Calculations on CaYAg6 (C2/m) with r²SCAN yield a Ca 3d projected DOS at the Fermi level (states/eV per Ca atom) of 0.48, an Y 4d projected DOS at the Fermi level (states/eV per Y atom) of 1.01 and an Ag 4d projected DOS at the Fermi level (states/eV per Ag atom) of 0.037.
With r²SCAN, we obtain for Pd3PtAg2 (P2_1/m) a Pd 4d projected DOS at the Fermi level (states/eV per Pd atom) of 1.25, a Pt 5d projected DOS at the Fermi level (states/eV per Pt atom) of 1.16 and an Ag 4d projected DOS at the Fermi level (states/eV per Ag atom) of 0.078.
Calculations on SrZn2Al (Cmcm) with r²SCAN yield a Sr 4d projected DOS at the Fermi level (states/eV per Sr atom) of 0.54, a Zn 3d projected DOS at the Fermi level (states/eV per Zn atom) of 0.010 and an Al 3p projected DOS at the Fermi level (states/eV per Al atom) of 0.46.
With r2SCAN+U, we obtain for RbAg4Cu3F12 (Im-3) an Ag 4d projected DOS at the Fermi level (states/eV per Ag atom) of 1.01, a Cu 3d projected DOS at the Fermi level (states/eV per Cu atom) of 0.033 and a F 2p projected DOS at the Fermi level (states/eV per F atom) of 0.14.
Calculations on Ba2Mg3AgGe4 (P-4m2) with r²SCAN yield a Ba 5d projected DOS at the Fermi level (states/eV per Ba atom) of 0.29, an Ag 4d projected DOS at the Fermi level (states/eV per Ag atom) of 0.15, a Ge 4s projected DOS at the Fermi level (states/eV per Ge atom) of 0.032 and a Ge 4p projected DOS at the Fermi level (states/eV per Ge atom) of 0.66.
Calculations on Rh5Zn6Ga (Immm) with r²SCAN yield a Rh 4d projected DOS at the Fermi level (states/eV per Rh atom) of 0.32, a Zn 3d projected DOS at the Fermi level (states/eV per Zn atom) of 0.011, a Ga 4s projected DOS at the Fermi level (states/eV per Ga atom) of 0.096 and a Ga 4p projected DOS at the Fermi level (states/eV per Ga atom) of 0.25.
Calculations on Sc2RuAg2 (I4/mmm) with r²SCAN yield a Sc 3d projected DOS at the Fermi level (states/eV per Sc atom) of 0.55, a Ru 4d projected DOS at the Fermi level (states/eV per Ru atom) of 0.24 and an Ag 4d projected DOS at the Fermi level (states/eV per Ag atom) of 0.031.
With r²SCAN, we obtain for Hf4BN2 (Cmcm) a Hf 5d projected DOS at the Fermi level (states/eV per Hf atom) of 0.40, a B 2p projected DOS at the Fermi level (states/eV per B atom) of 0.096 and a N 2p projected DOS at the Fermi level (states/eV per N atom) of 0.068.